First-principles data

| crystal | symmetry | method | result |
|---|---|---|---|
| WMoSi4 | P-1, No. 2 | MACE-MPA-0 (machine-learned potential) | conventional cell volume 81.21 Å³; number of formula units Z 1 |
| VPd | P4/nmm, No. 129 | r2SCAN | conventional cell volume 56.54 Å³; number of atoms in the cell 4; volume per atom 14.14 Å³ |
| HfCo2Be | Fm-3m, No. 225 | r2SCAN | conventional cell volume 196.5 Å³; number of atoms in the cell 16 |
| PbGe2Br6 | C2/m, No. 12 | rVV10 | conventional cell volume 577.4 Å³; number of atoms in the cell 18 |
| Ti2Sn | Pnma, No. 62 | r2SCAN | conventional cell volume 219.9 Å³; number of atoms in the cell 12 |
| AuGaTe2 | Ibam, No. 72 | HSE06 | conventional cell volume 515.2 Å³; number of atoms in the cell 16 |
| Cs2ThI6 | P-3m1, No. 164 | PBEsol | conventional cell volume 414.6 Å³; number of atoms in the cell 9 |
| PdAu5Cu4 | Cmmm, No. 65 | EAM (force field) | conventional cell volume 294.9 Å³; number of atoms in the cell 20 |